Calculated properties

[r2SCAN] orthorhombic GaSr2Si3 (Fmmm): real permittivity ε′ at 633 nm = 0.29, imaginary relative permittivity (2nk) at 633 nm = 4.2